cubic AlMoWTa (space group F-43m, no. 216) was studied in DFT-PBEsol, where its conventional cell volume (16 atoms) equals 252.5 Å³.

Within DFT-r2SCAN, Sr2CdPd4Sb3 (space group P-4m2) is found to have a conventional cell volume (10 atoms) of 231.3 Å³.

wurtzite GaP (space group P63mc) was studied in SevenNet-l3i5+D3(BJ) (machine-learned potential), where its conventional cell volume equals 80.82 Å³ and its number of atoms in the cell equals 4.

Within DFT-r2SCAN, tetragonal VNb<sub>7</sub> (space group I4/mmm, no. 139) is found to have a conventional cell volume (16 atoms) of 281.8 Å³.

tetragonal zinc metatitanate (ZnTiO<sub>3</sub>) (space group I4/mcm, no. 140) was studied in vdW-DF-C09, where its conventional cell volume equals 206.7 Å³ and its number of formula units Z equals 4.

Within DFT-r2SCAN, monoclinic Pd<sub>5</sub>BaSb<sub>4</sub> (space group C2/m, no. 12) is found to have a conventional cell volume of 485.6 Å³ and a number of atoms in the cell of 20.

tetragonal CdMn<sub>5</sub>Se (space group P4/mmm, no. 123) was studied in DFT-PBEsol, where its conventional cell volume (7 atoms) equals 99.54 Å³.

Within DFT-r2SCAN, tetragonal Ir<sub>2</sub>RhRu<sub>2</sub>Mg (space group P4mm, no. 99) is found to have a conventional cell volume (Z = 1) of 85.38 Å³.

Within MACE-MPA-0 (machine-learned potential), NaV2O5 (space group Pmmn) is found to have a conventional cell volume of 215.2 Å³ and a number of atoms in the cell of 16.

Within DFT-r2SCAN, Ba3P2O2Te6 (space group P-3m1) is found to have a conventional cell volume of 454.7 Å³ and a number of formula units Z of 1.

monoclinic NiCu<sub>4</sub> (space group C2/m, no. 12) was studied in DFT-r2SCAN, where its conventional cell volume equals 111.8 Å³, its number of formula units Z equals 2 and its volume per atom equals 11.18 Å³.

Within DFT-PBEsol, trigonal Co<sub>8</sub>AlW<sub>2</sub>Ti (space group P3m1, no. 156) is found to have a conventional cell volume of 140.0 Å³, a number of formula units Z of 1 and a volume per atom of 11.67 Å³.

Within DFT-r2SCAN, cubic AlCuCoTa (space group F-43m, no. 216) is found to have a conventional cell volume of 211.6 Å³ and a number of atoms in the cell of 16.

rhombohedral Y<sub>2</sub>B<sub>3</sub>H (space group R-3m, no. 166) was studied in DFT-r2SCAN, where its conventional cell volume (hexagonal axes) equals 429.1 Å³ and its number of formula units Z equals 6.

cubic PtTmSb (space group F-43m, no. 216) was studied in DFT-r2SCAN, where its conventional cell volume (12 atoms) equals 282.2 Å³ and its volume per atom equals 23.51 Å³.

Within DFT-r2SCAN, monoclinic YLuO<sub>4</sub> (space group Cm, no. 8) is found to have a conventional cell volume of 149.9 Å³ and a number of formula units Z of 2.